Task: estimate the GGA-PBEsol result for pyrite-type iron ditelluride in Pa-3.
Answer: density 8.76 g/cm³, energy above competing phases 35 meV/atom and states at Fermi level 0.17 per eV per atom
Measurements on FeTe2 (Pnnm) find a density of 8.094 g/cm³ (300 K).

Task: estimate the r²SCAN+rVV10 result for cubic trivanadium silicide.
Answer: density 5.91 g/cm³, energy above competing phases -39 meV/atom, cohesive energy 5.42 eV/atom and states at Fermi level 1.21 per eV per atom
As measured, V3Si (Pm-3n) has a density of 5.7 g/cm³ (298 K).